DFT results

We ran DFT (r2SCAN) on CoSnS [P2_1/c] (at 300 K) and found that its lattice thermal conductivity is 12 W/mK, its isotopically pure κ_ph is 12 W/mK, its lattice thermal conductivity at a grain size of 100 nm is 5.2 W/mK, its lattice thermal diffusivity α_L is 5.4 mm²/s, its C_V/V is 2.25 MJ/(m³ K) and its anharmonic linewidth/frequency (heat-capacity-weighted, %) is 0.78.

We ran DFT (r2SCAN) on Zr2O(AsO4)2 [C2/m] (at 300 K) and found that its lattice thermal conductivity κ_L in the a direction is 2.6 W/mK, its lattice thermal conductivity along [010] is 4.7 W/mK and its κ_lat (c axis) is 3.3 W/mK.

We ran r2SCAN+rVV10 on Nb2PdSe2S4 [C2/m] (at 300 K) and found that its lattice thermal conductivity κ_L in the a direction is 2.7 W/mK, its lattice thermal conductivity along [010] is 28 W/mK and its κ_lat (c axis) is 12 W/mK.

When Ba3YScS6 [R-3c] (at 300 K) is calculated with r2SCAN+rVV10, the lattice thermal conductivity κ_L in the a direction is 1.9 W/mK, the lattice thermal conductivity along [010] is 1.9 W/mK and the κ_lat (c axis) is 3.1 W/mK.

We ran r2SCAN+U on LiFeSe4O10 [Pnc2] (at 300 K) and found that its lattice thermal conductivity is 1.7 W/mK, its isotopically pure κ_ph is 1.7 W/mK, its lattice thermal conductivity at a grain size of 100 nm is 1.4 W/mK, its lattice thermal diffusivity α_L is 0.71 mm²/s, its C_V/V is 2.42 MJ/(m³ K) and its anharmonic linewidth/frequency (heat-capacity-weighted, %) is 3.4.

When dibismuth trimolybdenum dodecaoxide [P2_1/c] (at 300 K) is calculated with DFT (r2SCAN), the lattice thermal conductivity κ_L in the a direction is 0.86 W/mK, the lattice thermal conductivity along [010] is 0.81 W/mK and the κ_lat (c axis) is 0.69 W/mK.

When MgCdGe2P4 [I-4] (at 300 K) is calculated with DFT (r2SCAN), the lattice thermal conductivity κ_L in the a direction is 14 W/mK, the lattice thermal conductivity along [010] is 14 W/mK and the κ_lat (c axis) is 13 W/mK.

We ran DFT (r2SCAN) on chalcopyrite GaAlAs2 (at 600 K) and found that its lattice thermal conductivity κ_L in the a direction is 18 W/mK, its lattice thermal conductivity along [010] is 18 W/mK and its κ_lat (c axis) is 17 W/mK.